## PaCaCl$_{6}$ [C2/m, monoclinic]
r2SCAN+rVV10 results
opposite-spin valence band edge below the VBM: 2.93 eV
fully spin-polarised energy range at the bottom of the conduction band: 0.45 eV